monoclinic SnGe2O6(11-1) surface [C2/c, #15] by the study of adsorption in HSE06+D4 (starting from r2SCAN's structures) => CO adsorption energy (HSE06+D4) -1.47 eV
monoclinic Ag2HgGeTe2S2(101) surface [C2, #5], slab: large by the study of adsorption in HSE06+D4 (starting from r2SCAN+rVV10's structures) => CO adsorption energy (HSE06+D4) -0.30 eV